r²SCAN predicts that tetragonal TlCu2S2 in I4/mmm has a magnetic moment of 0.00 μB per formula unit. r2SCAN+rVV10 gives tetragonal CuPtSe2 in P4_2/mmc a magnetic moment of 0.00 μB per formula unit. r²SCAN predicts that tetragonal CsLiMgH4 in I4/mmm has a magnetic moment of 0.00 μB per formula unit. r2SCAN+rVV10 gives rhombohedral InSbF6 in R-3 a magnetic moment of 0.00 μB per formula unit. r2SCAN+U+rVV10 predicts that MnF2 in Pa-3 has a magnetic moment of 0.00 μB per formula unit. PBEsol gives orthorhombic GdY3Cu2O8 in Amm2 (remark: another spin order may be lower) a magnetic moment of 7.00 μB per formula unit. r2SCAN+U predicts that Co7O8 in I-4m2 has a magnetic moment of 0.00 μB per formula unit. r²SCAN gives Ti4V4Mo3 in C2/m a magnetic moment of 0.00 μB per formula unit. r²SCAN predicts that monoclinic LiSbSiO5 in C2/c has a magnetic moment of 0.00 μB per formula unit. HSE12s gives tetragonal Pu2SbP in P4/mmm (remark: another spin order may be lower) a magnetic moment of 9.95 μB per formula unit. r²SCAN predicts that rhombohedral La3InO6 in R-3 has a magnetic moment of 0.00 μB per formula unit. r2SCAN+rVV10 gives monoclinic CaAl2O4 in P2_1 a magnetic moment of 0.00 μB per formula unit. r2SCAN+rVV10 gives monoclinic Hg3SO4 in Cm a magnetic moment of 0.00 μB per formula unit. r²SCAN gives hexagonal CaZnSn in P6_3mc a magnetic moment of 0.00 μB per formula unit. PBE gives hexagonal MnSi in P6_3/mmc (remark: another spin order may be lower) a magnetic moment of 2.43 μB per formula unit. r2SCAN+rVV10 gives Cs2CrOF3 in P21/m a magnetic moment of 0.00 μB per formula unit. r²SCAN gives monoclinic La2Pt2Sb in C2/c a magnetic moment of 0.00 μB per formula unit. r²SCAN predicts that Tl3VO4 in P63mc has a magnetic moment of 0.00 μB per formula unit. r2SCAN+rVV10 predicts that orthorhombic Rb2LiNbS4 in Fddd has a magnetic moment of 0.00 μB per formula unit. r2SCAN+rVV10 predicts that tetragonal RbPt2Sb2 in I4/mmm has a magnetic moment of 0.00 μB per formula unit. r²SCAN predicts that orthorhombic CuSi in Immm has a magnetic moment of 0.00 μB per formula unit. optB86b-vdW gives rhombohedral PbSnF6 in R-3 a magnetic moment of 0.00 μB per formula unit. r²SCAN predicts that monoclinic Ga4O5 in C2/m has a magnetic moment of 0.00 μB per formula unit. HSE06 predicts that Sr2CuInO3S in P4/nmm has a magnetic moment of 0.00 μB per formula unit. r2SCAN+rVV10 predicts that monoclinic SrAs3 in C2/m has a magnetic moment of 0.00 μB per formula unit. r2SCAN+rVV10 predicts that triclinic AgRhF6 in P-1 has a magnetic moment of 2.0 μB per formula unit. r2SCAN+rVV10 gives orthorhombic InGa3Se4 in Pnma a magnetic moment of 0.00 μB per formula unit. r2SCAN+rVV10 predicts that SiS2 in P42/nmc has a magnetic moment of 0.00 μB per formula unit. r2SCAN+rVV10 gives Y2NiPo6 in Amm2 a magnetic moment of 0.00 μB per formula unit. r²SCAN gives tetragonal TiNbMnRh in P4mm a magnetic moment of 0.00 μB per formula unit. r2SCAN+rVV10 predicts that tetragonal NaMoSbO4F2 in P-42_1m has a magnetic moment of 0.00 μB per formula unit. r²SCAN gives tetragonal Ni4In in I4/m a magnetic moment of 1.59 μB per formula unit.